Computed values

formula & space group & case & theory & remark & result \\
\hline
Hg2SnSiAs4 & #82 & -1% biaxial strain in the (001) plane & SG4 & - & wavenumber of the lowest-lying optical phonon at the Brillouin zone centre (negative if imaginary) 18.30 cm^-1 \\
La6Ag2Zn & #164 & - & PET-MAD-S 1.6 (machine-learned potential) & - & wavenumber of the lowest-lying optical phonon at the Brillouin zone centre (negative if imaginary) 27.88 cm^-1 \\
Cs2SrOsO6 & #225 & - & SevenNet-l3i5+D3(BJ) (machine-learned potential) & - & wavenumber of the lowest-lying optical phonon at the Brillouin zone centre (negative if imaginary) 78.50 cm^-1 \\
KCd2InSe4 & #121 & - & DFT (PBEsol) & doubtful: it relaxed to a cell whose proportions differ from the given one's by over 8% & wavenumber of the lowest-lying optical phonon at the Brillouin zone centre (negative if imaginary) 32.04 cm^-1; mean electronic dielectric constant ε_∞ 6.857; n_∞ (orientational average) 2.619 \\